YAuF₆ (space group C2/m, no. 12) by r2SCAN+rVV10 → total magnetic moment 0.00 μB per formula unit
Tl2Ag2Mo9Se11 (space group C2/c) by HSE → magnetic moment 0.00 μB per formula unit
MgIBr (space group P3m1, no. 156) by r2SCAN+rVV10 → total magnetic moment 0.00 μB/formula unit
CaCoF6 (space group R-3m) by PBEsol+SOC (remark: another spin order may be lower) → total magnetic moment 1.00 μB per formula unit